Calculated properties

At the r2SCAN level, Pt₂AuAl₄ (space group C2/m) shows a volume of the conventional unit cell (Z = 2) of 240.7 Å³.
At the PET-OMat-S (machine-learned potential) level, Ta3Os2RuFe3Zn3 (space group Imm2) shows a volume of the conventional unit cell of 340.5 Å³ and a number of atoms in the cell of 24.